Simulation summary

We ran r²SCAN on Ti4ZnGa5 (P4/m) and found that its density is 6.51 g/cm³, its energy above competing phases is 24 meV/atom, its cohesive energy is 3.91 eV/atom and its states at Fermi level is 0.53 per eV per atom.
When LaYPd4 (F-43m) is calculated with r²SCAN, the mean Bader basin volume (La) is 21.0 Å³, the mean Bader basin volume (Y) is 16.0 Å³ and the mean Bader basin volume (Pd) is 19.8 Å³.
When the 99Ru Mössbauer resonance in YZr5Ru6 (Cmmm) is calculated with r²SCAN, the mean isomer shift against Ru metal is -0.07 mm/s.
When Ce4O4Br3Cl (Amm2) is calculated with r2SCAN+rVV10, the electron density of states mass is 1.2 m_e, the effective density of conduction states at 300 K is 3.3e+19 per cm³, the distance to the next conduction band of its spin is 0.09 eV, the distance to the conduction bottom of the other spin is 0.53 eV, the hole mass is 26 m_e and the hole density of states mass is 10 m_e.
We ran SevenNet-l3i5 (machine-learned potential) on CdSnCl6 (R-3) and found that its formation energy is -1.0 eV per atom.
When Ti3CoAu (Cmcm) is calculated with r²SCAN, the elastic constant (C44) is 71.6 GPa, the elastic constant (C55) is 86.0 GPa and the elastic constant (C66) is 67.5 GPa.
We ran vdW-DF2 on Cu2CdSnTe2S2 (Fmm2) and found that its highest zone-centre vibration of the computed cell is 232.8 cm⁻¹.
We ran r²SCAN on La4Zr3O12 (P1) (remark: signs depend on the cell's orientation) and found that its Pockels coefficient (r43) is -0.61 pm/V, its Pockels coefficient (r33) is -0.37 pm/V, its Pockels coefficient (r62) is 0.34 pm/V, its Pockels coefficient (r42) is 0.20 pm/V, its Pockels coefficient (r32) is -0.16 pm/V and its Pockels coefficient (r41) is 0.02 pm/V.
We ran r²SCAN on SrIrPt (Imma) and found that its reflectance (450 nm) is 59 %, its reflectance (550 nm) is 63 %, its reflectance (633 nm) is 69 % and its reflectance (650 nm) is 69 %.
We ran HSE06 on an ultrathin sheet of Sn2PtS5Se (remark: doubtful) and found that its electron affinity is 4.5 eV.
We ran r²SCAN on BaPtSn2Ge (I4mm) and found that its unscreened plasma energy of free electrons is 3.89 eV, its least unscreened plasma energy over polarisations is 3.56 eV, its lowest plasmon is 12.28 eV, its sunlight absorbed by an opaque piece is 43 %, its daylight through a 10 nm film is 20 % and its width of hyperbolic range is 0.00 eV.
When the 4H-SiC/a-Y0.9Mg0.1O1.45 interface is calculated with r2SCAN with hybrid band edges (remark: a learned potential made the glass), the hole barrier is 2.506 eV.
We ran AM05 on LiAlPb2O6 (R3) and found that its formation energy is -1.5 eV per atom.
We ran r2SCAN+rVV10 on LiThBr5 (C2/c) and found that its energy above hull is 99 meV/atom, its cohesive energy is 4.01 eV/atom, its density is 4.23 g/cm³ and its formation energy with spin-orbit coupling is -1.807 eV/atom.
When Na3CePu3S8 (R-3m) is calculated with r2SCAN+rVV10, the formation energy is -1.9 eV per atom.
We ran r²SCAN on K2Mg(SeO3)2 (R-3m) (at 300 K) and found that its median speed (heat carriers along the best direction) is 2.0 km/s and its median lifetime (heat carriers along the best direction) is 1.7 ps.
We ran r²SCAN on Ag3Zn2Al (P4/mmm) and found that its permittivity at 633 nm (ε1) is -7.3 and its permittivity at 633 nm (ε2) is 21.
When Eu3ReO6(BO3) (P63) is calculated with r²SCAN, the magnetic moment is 1.4 μB per atom.
When HfTiRuFe (P4mm) is calculated with PBEsol (remark: doubtful), the mean Fermi velocity is 2.901 10⁵ m/s.
We ran r²SCAN on Na4U3RuN8 (R-3m) and found that its field gradient Vzz (Ru) is -14.6 ×10²¹ V/m², its field gradient's asymmetry (Ru) is 0.00, its quadrupole coupling size (Ru) is 162 MHz and its highest NQR line (Ru) is 48.7 MHz.
We ran HSE06 on MgMnSe2 (P-4m2) (temperature: 300) (remark: without scattering by spins) and found that its lattice thermal conductivity in its best direction at 300 K by the Boltzmann equation in HSE06 is 15.63 W/(m K), its mean lattice thermal conductivity with one isotope of each element at 300 K by the Boltzmann equation in HSE06 is 15.81 W/(m K), its lattice thermal conductivity along a at 300 K by the Boltzmann equation in HSE06 is 15.22 W/(m K), its lattice thermal conductivity along b at 300 K by the Boltzmann equation in HSE06 is 15.22 W/(m K) and its lattice thermal conductivity along c at 300 K by the Boltzmann equation in HSE06 is 15.63 W/(m K).
When Bi4Se2S (R-3m) is calculated with r2SCAN+rVV10, the field gradient Vzz (Se) is -3.28 ×10²¹ V/m², the field gradient's asymmetry (Se) is 0.00, the field gradient Vzz (S) is 0.19 ×10²¹ V/m², the field gradient's asymmetry (S) is 0.00, the quadrupole coupling size (S) is 0.311 MHz and the highest NQR line (S) is 0.155 MHz.
We ran r²SCAN on TaWN (P4/nmm) and found that its nearest neighbours (W–N) is 2.19 Å and its nearest neighbours (Ta–N) is 2.21 Å.
When the V3Te (1 1 0) surface (Pm-3n) (Te termination above V and, on the other side, V termination above V and V) is calculated with r²SCAN, the mean surface energy is 1.77 J/m² and the mean tensile surface stress averaged over directions is 3.6 N/m.
We ran r2SCAN with HSE06 band edges on N at the O position (NO) in scandium tellurate (P4_2/mnm) (8j site at (0.31, 0.31, 0.35)) and found that its unpaired electrons (charge +1) is 2, its unpaired electrons (charge 0) is 1 and its unpaired electrons (charge -1) is 0.00.
We ran PET-OMAD-S (machine-learned potential) on KRhSe2 (R3m) (under biaxial strain of +1.5% in the (0001) plane) and found that its lowest optical phonon at the zone centre (negative if imaginary) is 99.21 cm⁻¹.
When SrZnSi2 (Cmcm) is calculated with r²SCAN, the elastic constant (C11) is 85.8 GPa, the elastic constant (C12) is 31.5 GPa, the elastic constant (C13) is 44.6 GPa, the elastic constant (C22) is 154 GPa, the elastic constant (C23) is 46.4 GPa and the elastic constant (C33) is 113 GPa.
We ran r²SCAN on Hf2InB2 (Cmmm) and found that its plasma frequency is 4.38 eV, its rms Fermi velocity is 6.10 ×10⁵ m/s, its resistivity times mean free path is 16.9 ×10⁻¹⁶ Ω m², its lowest plasma frequency is 4.13 eV, its highest plasma frequency is 4.79 eV and its resistivity times mean free path along best axis is 14.0 ×10⁻¹⁶ Ω m².
We ran r2SCAN+U shifted to the HSE06 gap on Li4MnCl6F (I-4m2) and found that its refractive index at long wavelengths is 1.81, its electronic permittivity is 3.27, its refractive index at 589 nm is 1.51, its birefringence at long wavelengths is 0.084, its birefringence at 589 nm is 0.383 and its onset of direct absorption at 1 per μm is 1.54 eV.
We ran r2SCAN shifted to the HSE06 gap on bismuth copper oxyselenide (P4/nmm) and found that its theoretical onset above band gap is 0.14 eV, its onset of direct absorption at 10 per μm is 2.12 eV, its direct absorption at 589 nm is 8.8 per μm and its efficiency of an ideal solar cell 0.5 μm thick by direct absorption is 27.9 %.
We ran r²SCAN on KBe2P3O10 (C2/c) and found that its energy above hull is 0.0 meV/atom, its cohesive energy is 5.56 eV/atom and its density is 2.52 g/cm³.
We ran r2SCAN+U on K4CeAc3O8 (R-3m) and found that its magnetisation is 0.037 T.